{"compound": "Co6GeSi5", "space_group": "Pmm2", "method": "PBE", "remark": "another spin order may be lower", "M_tot per f.u. [μB]": 2.08}
{"compound": "alpha-argentic fluoride", "method": "r2SCAN", "M_tot per f.u. [μB]": 0.00}
{"compound": "RuLuBa2O6", "space_group": "Fm-3m", "method": "WC", "remark": "other calculations of this phase find no net moment", "M_tot per f.u. [μB]": 2.94}
{"compound": "Zr2VSSe5", "space_group": "Cm", "method": "rev-vdW-DF2", "remark": "another spin order may be lower", "M_tot per f.u. [μB]": 1.09}
{"compound": "Y6CaSbS7", "space_group": "F-43m", "method": "r2SCAN", "M_tot per f.u. [μB]": 0.00}
{"compound": "CdCu2B2O6", "space_group": "P2_1/c", "method": "r2SCAN", "M_tot per f.u. [μB]": 0.00}
{"compound": "Cu2Ba2S3", "space_group": "C2/m", "method": "r2SCAN", "M_tot per f.u. [μB]": 0.00}
{"compound": "VIn2CS", "space_group": "P-6m2", "method": "PBE", "remark": "another spin order may be lower", "M_tot per f.u. [μB]": 0.75}